When Ge13Sn13Si11Te63 glass is calculated with r²SCAN+rVV10 (remark: a learned potential made the glass; this method failed its lab check; its conductivities tend to be low), the Allen-Feldman thermal conductivity (100 K) is 0.126 W/(m K), the Allen-Feldman thermal conductivity (150 K) is 0.130 W/(m K), the Allen-Feldman thermal conductivity (200 K) is 0.132 W/(m K), the Allen-Feldman thermal conductivity (250 K) is 0.132 W/(m K), the Allen-Feldman thermal conductivity (400 K) is 0.133 W/(m K) and the Allen-Feldman thermal conductivity (500 K) is 0.134 W/(m K).

When Cu4ScS4 in I-42m is calculated with r²SCAN, the interband ε2 (3 eV) is 5.3 and the interband ε2 (5 eV) is 3.8.

We ran r²SCAN on intermetallic SrAu2GaSn in I-4m2, #119 and found that its electrons per atom (filled shells, Sn 5s) is 1.5, its band centre from the Fermi level (filled shells, Sn 5s) is -7.44 eV, its electrons per atom (filled shells, Sn 5p) is 2.9 and its band centre from the Fermi level (filled shells, Sn 5p) is -3.37 eV.

When AuIrS2 (gold iridium sulfide) in P2/c, #13 is calculated with r²SCAN, the distance to the next valence band is 0.90 eV.

We ran GGA-PBEsol on CsGaGeBrCl5 in P1 and found that its bulk modulus is 15 GPa.

We ran r²SCAN+rVV10 on C8H12Br4 in P21/c, #14 and found that its mean Bader basin volume (C) is 8.1 Å³, its mean Bader basin volume (H) is 6.3 Å³ and its mean Bader basin volume (Br) is 35.3 Å³.

When Mg3V5O4(BO3)4 in P1, #1 is calculated with r²SCAN+U, the nearest neighbours (B–O) is 1.33 Å, the nearest neighbours (V–O) is 1.94 Å and the nearest neighbours (Mg–O) is 1.99 Å.

We ran r²SCAN on Th35N36 in P4/mmm and found that its net moment is 0.00 μB per atom.